Simulation summary

GaAl7P8 [#216]; r2SCAN+rVV10; net magnetic moment μ 0.0 μB/atom
Ni9As8 [#225]; DFT (PBEsol); net magnetic moment μ 0.0 μB/atom
Cu4OI2 [#5]; r2SCAN+rVV10; net magnetic moment μ 0.0 μB/atom
Mn2Ge [#194], -3% strain along [0001], no Poisson relaxation; r2SCAN meta-GGA; net magnetic moment μ 1.8 μB/atom
MgCrMoO4 [#5]; r2SCAN meta-GGA; net magnetic moment μ 0.0 μB/atom
NiSbAs [#9]; HSEsol; net magnetic moment μ 0.0 μB/atom
CaLaCuGaO5 [#8]; r2SCAN meta-GGA; net magnetic moment μ 0.0 μB/atom
Zr2VAl3 [R-3m], -1.2% uniaxial strain along [0001]; MS2; net magnetic moment μ 0.2 μB/atom
Ni2CoSbO6 [#1]; r2SCAN+U; net magnetic moment μ 0.0 μB/atom
Cu2NiS3 [#9]; r2SCAN meta-GGA; net magnetic moment μ 0.0 μB/atom
CsRb3(SeH)2I2 [#160]; r2SCAN+rVV10; net magnetic moment μ 0.0 μB/atom
IrNi [#166], (10-10) face, 5.3 Å thick layer; r2SCAN+rVV10; net magnetic moment μ 0.5 μB/atom
Ba2AuP [#141]; r2SCAN+rVV10; net magnetic moment μ 0.0 μB/atom
YBeTaO5 [#15]; r2SCANh; net magnetic moment μ 0.0 μB/atom
Ca(N3)2 [#70]; r2SCAN meta-GGA; net magnetic moment μ 0.0 μB/atom
Pu2H2Br3Cl [P3m1]; r2SCAN+rVV10; net magnetic moment μ 0.0 μB/atom
BaSr3Zr4O12 [#123]; r2SCANh; net magnetic moment μ 0.0 μB/atom
Ba7Sr8SbO2(O2)15 [#1]; r2SCAN0 (remark: the magnetic order is undecided); net magnetic moment μ 0.0 μB/atom
DyGaAl [#187]; r2SCAN meta-GGA (remark: 4f moments left out); net magnetic moment μ 0.0 μB/atom
C10H24Cu2N4O8 [#2], pressurized to 4 GPa; r2SCAN+D3(BJ)+SOC (remark: not the ground state); net magnetic moment μ 0.0 μB/atom
YZrNi2 [#11]; r2SCAN meta-GGA; net magnetic moment μ 0.0 μB/atom
FeCo5Al4, slab model of the (110) surface, slab thickness of about 8 Å; DFT (PBEsol); net magnetic moment μ 0.5 μB/atom
AuHf4Te8 [#156]; r2SCAN meta-GGA; net magnetic moment μ 0.0 μB/atom
Mn4Ru8SbAs3 [#221], ε_[001] = -2.25%, uniaxial; r2SCAN meta-GGA; net magnetic moment μ 1.0 μB/atom